Simulation summary

crystal	space group	case	functional	strain energy [meV per atom]	shear component of the stress tensor [GPa]
chalcopyrite CdSnP2	I-42d	[001], [100] shear strain component = +4.5%	PBEsol	6.494	1.846